First-principles data

## LaOSe (space group Cmce)
r2SCAN results
average longitudinal optical (LO) phonon energy: 39 meV

## C₂GaGeNb₄ (space group P6̄m2, hexagonal)
r2SCAN results
total magnetic moment per atom: 0.00 μB/atom

## KTl2TaSe4 (space group I-42m)
PBEsol results
calculated widest gap in the density of states around EF: 2.007 eV
calculated electronic gap between occupied and empty levels: 2.007 eV

## Au₅BaMgSi₂ (space group P4/mmm, tetragonal)
r2SCAN results
R(450 nm): 55 %
R(550 nm): 56 %
R(633 nm): 64 %
R(650 nm): 65 %

## perovskite F₃KMg, Li replacing Mg (Li_Mg)
r2SCAN with HSE06 band edges results
remark: further charges may be stable
E_ZPL (electron capture, initial charge 0): 7.01 eV
relaxation energy for electron capture in charge state 0: 1.84 eV
average phonon energy ⟨ħω⟩ for electron trapping at a defect of charge 0: 47 meV
lower bound on the electron–phonon coupling strength (Huang–Rhys S) for electron capture at defect charge 0: 39.5
configuration-coordinate crossing-point barrier for electron capture by the 0 charge state: 3.61 eV
peak photon energy emitted if electron capture by the 0 charge state is radiative: 5.16 eV

## IrScZn₂ (space group Pmmn, orthorhombic)
r2SCAN results
EFG Vzz (Sc): 3.25 ×10²¹ V/m²
Sc-site field-gradient asymmetry parameter: 0.33
magnitude of CQ(Sc): 17.3 MHz
highest ν_NQR(Sc): 3.66 MHz
EFG Vzz (Zn): -3.00 ×10²¹ V/m²
Zn-site field-gradient asymmetry parameter: 0.69

## WAg (space group Cmme)
r2SCAN results
enthalpy of formation: 0.36 eV/atom

## As₄Pd₄Zr₃ (space group Pm, monoclinic)
r2SCAN results
plasma frequency: 1.03 eV
rms band velocity at the Fermi level: 2.66 ×10⁵ m/s
bulk resistivity × electron mean free path: 132 ×10⁻¹⁶ Ω m²
lowest Drude plasma frequency: 0.82 eV
maximum Drude plasma frequency: 1.14 eV
best-axis ρλ: 101 ×10⁻¹⁶ Ω m²

## BeK₂Te₂ (space group Ibam, orthorhombic)
r2SCAN+rVV10 results
average QTAIM charge of K: 0.79 e
average QTAIM charge of Be: 1.53 e
average QTAIM charge of Te: -1.55 e

## L10 IrNb, Lu replacing Nb (Lu_Nb), 25% Lu
HSE06 results
DOS near EF (about ±0.4 eV): 0.680 states/eV per atom

## Zr(0001) on YF3(111) (β-YF3 structure)
r2SCAN+rVV10 results
remark: this method failed a lab check: a work of adhesion's change between two substrates
work of separation (WoS): 1.27 J m⁻²
interfacial work of adhesion (bounded above by 2γ of the metal): 1.27 J m⁻²
wetting angle: 111 °

## Ca₂MgPd₃Sn₄ (space group P4̄m2, tetragonal)
r2SCAN results
L*: 80
CIELAB a*: 4
b* (CIELAB color): 28
C* (CIELAB color): 28

## Ru (0001) [P6₃/mmc]/NaHoS₂ (0001) [R3̄m]
r2SCAN+rVV10 results
remark: this method failed a lab check: work of separation
work of interfacial separation: 0.472 J m⁻²

## melt-quenched amorphous La₀.₉₅Sc₀.₀₅O₁.₁₁N₀.₂₆
r2SCAN+rVV10 results
remark: a learned potential made the glass
Cahill-Pohl minimum thermal conductivity at 300 K: 0.64 W/m·K
high-temperature limit of the Cahill-Pohl minimum thermal conductivity: 0.69 W/m·K
vL: 4.25 km/s
transverse elastic wave velocity: 2.14 km/s

## Ga₂PdPt₂Sr (space group P3̄m1, trigonal)
r2SCAN results
Re(ε) at 633 nm: -2.0
ε″(633 nm): 9.3

## amorphous Ti68Bi32 oxide
r2SCAN+rVV10 results
remark: a learned potential made the glass
harmonic heat capacity at 100 K: 0.176 J g⁻¹ K⁻¹
harmonic heat capacity at 150 K: 0.263 J g⁻¹ K⁻¹
harmonic heat capacity at 200 K: 0.330 J g⁻¹ K⁻¹
harmonic heat capacity at 250 K: 0.380 J g⁻¹ K⁻¹
harmonic heat capacity at 300 K: 0.416 J g⁻¹ K⁻¹
harmonic heat capacity at 400 K: 0.462 J g⁻¹ K⁻¹

## RhSi₂Y₂(010) slab (space group C2/m, monoclinic), outermost layer RhSi2Y2, subsurface RhSi2Y2
r2SCAN results
half the trace of the surface stress tensor (tensile positive): 1.4 N/m

## Cl₃Cs₂Tl (space group Immm, orthorhombic), +1.5% biaxial strain in the (001) plane
HSE06+BSE results
lowest direct exciton binding energy: 1.319 eV
lowest dipole-allowed exciton energy: 3.798 eV
BSE refractive index at 589 nm: 1.919

## BiGa₃ (space group Pm3̄m, cubic)
r2SCAN results
cell volume per atom: 22.6 A^3/atom

## AgBr₆Hg₂ (space group C2/c, monoclinic)
r2SCAN+rVV10 results
cell volume per atom: 30.2 A^3/atom

## BiFe (space group C2/m, monoclinic)
r2SCAN+rVV10 results
maximum on-site magnetic moment: 2.98 μB
Fermi-level spin polarization magnitude: 47 %

## CsNaTe (space group P4/nmm, tetragonal)
Boltzmann equation in r2SCAN+rVV10 results
off-diagonal fraction κOD/κL at 300 K (BTE, r2SCAN): 4.00 %
ratio of largest to smallest principal lattice thermal conductivity at 300 K from the phonon Boltzmann equation at the r²SCAN level: 1.77
r2SCAN BTE phonon thermal conductivity κph in the direction of poorest heat conduction at 300 K: 0.85 W/m·K
mean relative phonon linewidth at 300 K (BTE, r2SCAN): 2.40 %
κl,avg (300 K, phonon BTE, r2SCAN): 1.29 W/m·K

## C₂K₂MgO₆ (space group R3̄m, rhombohedral)
r2SCAN results
εs: 6.3

## Fe₄Hf₃Sn (space group R3̄m, rhombohedral), on the lattice of Hf3Fe4Al
HSE06 results
calculated lowest direct band-gap energy E_dir: 1.339 eV